Ti6TlPbN (space group No. 99) by LDA -> density 8.52 g/cm³, states at Fermi level 1.25 per eV per atom
KB2PO6 (space group No. 33) by r²SCAN+rVV10 -> density 2.46 g/cm³, cohesive energy 5.95 eV/atom
Na2O2 (sodium peroxide) (space group No. 194) by r2SCAN -> density 2.65 g/cm³, energy above competing phases 15 meV/atom, cohesive energy 3.14 eV/atom; vs experimental value: Na2O2 (P-62m): density 2.55 g/cm³ (293 K)
Np2Ni13Rh8B6 (space group Fm-3m) by r2SCAN -> density 10.63 g/cm³, cohesive energy 5.46 eV/atom, states at Fermi level 0.824 per eV per atom